DFT results

We ran r²SCAN on the (120) face of Ga₂SnO₄ in Ama2, orthorhombic (terminated by half a plane of O, with O and Ga beneath, from the bulk band edges) and found that its surface EA is 3.3 eV. When the (110) face of Sc₂GeO₅ in C2/c, monoclinic (O-terminated, with Ge beneath, from the bulk band edges) is calculated with HSE06, the surface EA is 2.6 eV. We ran r²SCAN+rVV10 on the (112) surface of cristobalite-like GeSe2 in I-42d (ending in 1.5 Se (out of 2 Se) over Ge, from the bulk band edges) and found that its surface EA is 4.4 eV. We ran r²SCAN+rVV10 on the (010) face of Cs₂Te₂ in Pbam, orthorhombic (Cs-terminated, with Te beneath, from the bulk band edges) and found that its surface EA is 1.7 eV. When the (010) face of Sr₂ZnHfS₅ in Cmc2₁, orthorhombic (terminated by half a plane of S, with Zn, S, Sr, Sr, S, S and Hf beneath, from the bulk band edges) is calculated with HSE06, the surface EA is 4.9 eV. We ran N12 on the (010) face of LiC₂HO₂ in P-1, triclinic (4.7 Å film) and found that its surface EA is 2.8 eV. We ran HSE06 on the (010) face of K₃AuSn₄ in Pmmn, orthorhombic (K-terminated, with Sn beneath, from the bulk band edges) and found that its surface EA is 1.4 eV. We ran HSE06 on the (100) face of Li₂SrSnSe₄ in I-42m, tetragonal (3.5 Å film) and found that its surface EA is 3.7 eV. When the (101) surface of orthorhombic Sb2Se3 in Pnma (ending in Se over Se, from the bulk band edges) is calculated with HSE06, the surface EA is 4.7 eV. Experimentally, Sb2Se3 (Pnma) has a surface electron affinity of 4.15 eV. When the (11-20) face of Zn₃InGaO₆ in R3m, rhombohedral (Zn₃InGaO₆-terminated, with Zn₃InGaO₆ beneath, from the bulk band edges) is calculated with HSE06, the surface EA is 4.0 eV. When the (11-20) surface of MgZn4S5 in P3m1 (ending in MgZn4S5 over MgZn4S5, from the bulk band edges) is calculated with HSE06, the surface EA is 3.2 eV. We ran r²SCAN on the (101) face of Cu₂GaAlSe₄ in I-4, tetragonal (Cu-terminated, with Se, Cu, Se and Al beneath, from the bulk band edges) and found that its surface EA is 4.1 eV.